MnAlCsO4 [Imm2, no. 44] was studied in PBE+U, where its unit cell volume (28 atoms) equals 523.3 Å³.
Within r2SCAN+rVV10, Yb(IO3)3·2H2O [P-1, no. 2] is found to have a unit cell volume (38 atoms) of 459.8 Å³.
Within r2SCAN, YScTe [P4/nmm] is found to have a unit cell volume (6 atoms) of 150.5 Å³ and a volume per atom of 25.08 Å³.
Within CHGNet 0.3.0 (machine-learned potential), tetra-auricupride (CuAu) is found to have a unit cell volume of 29.94 Å³ and a number of atoms in the cell of 2.